- SrZnSn (P63/mmc), holes: HSE06 + SOC thermoelectric power at 900 K and a carrier density of 1e+18 cm⁻³ -19 μV K⁻¹, thermoelectric power at 900 K and a carrier density of 1e+19 cm⁻³ -17 μV K⁻¹, thermoelectric power at 900 K and a carrier density of 1e+20 cm⁻³ 11 μV K⁻¹